Computed values

Within r2SCAN meta-GGA, MgHg$_{2}$Zn$_{2}$Se$_{5}$ (magnesium mercury zinc selenide) (#119) is found to have a lowest optical phonon at the zone centre (negative if imaginary) of 12.54 cm⁻¹.
Within HSE06 hybrid DFT, a (110)-oriented surface of LaPtAs (lanthanum platinum arsenide) (#109) (8.9 Å film) is found to have a surface electron affinity of 3.5 eV.
C16H26Cl4N2O8Pt (P-1) was studied in r²SCAN+rVV10, where its bulk modulus equals 18 GPa.
Mo$_{3}$WO$_{12}$ (molybdenum tungsten oxide) (#8) was studied in DFT (PBEsol), where its lowest optical phonon at the zone centre (negative if imaginary) equals -32.69 cm⁻¹.
A neutral C interstitial in ZrPtIn5 (P4/mmm) (28-atom cell, from the pure elements) was studied in HSE06 hybrid DFT (remark: doubtful: it includes the strain energy of another functional's geometry), where its defect formation energy equals 2.9 eV.
Mg14ZnFeO16 (P4/mmm) was studied in r²SCAN+U, where its isochoric specific heat at 298 K equals 0.834 J/(g K).
Ca$_{3}$GaN$_{3}$ (calcium gallium nitride) (#176) was studied in GW (G₀W₀@r²SCAN), where its computed least direct gap equals 2.18 eV, its quasiparticle weight at valence top equals 0.72, its quasiparticle weight at conduction bottom equals 0.79, its computed band gap with spin-orbit coupling equals 1.91 eV and its computed least direct gap with spin-orbit coupling equals 2.18 eV.
Within r²SCAN with HSE06 band edges, an Al substitutional on Mg (AlMg) in SrMg$_{2}$S$_{3}$ (strontium magnesium sulfide) (#164) (in the growth that favours it most) (remark: further charges may be stable) is found to have a formation energy with Fermi level in mid gap of 0.25 eV.